compound & space group & functional & result \\
\hline
Ag2BaMnV2O8 & P-3 & r²SCAN+U & cell volume (14 atoms) 194.9 Å³ \\
cobalt scandium oxide CoSc3O6 & R3 & r²SCAN+rVV10 & unit cell volume (hexagonal axes, Z = 3) 321.0 Å³ \\